Simulation summary

| crystal | symmetry | system | functional | mean lattice thermal conductivity at 300 K [W/(m K)] | lattice thermal conductivity across the c axis at 300 K [W/(m K)] | lattice thermal conductivity along the c axis at 300 K [W/(m K)] | mean lattice thermal conductivity at 300 K with a single isotope of each element [W/(m K)] |
|---|---|---|---|---|---|---|---|
| tetragonal strontium disulfide | I4/mcm | under 4.5 GPa | PET-MAD-S 1.6 (machine-learned potential) | 7.999 | 8.058 | 7.880 | 8.057 |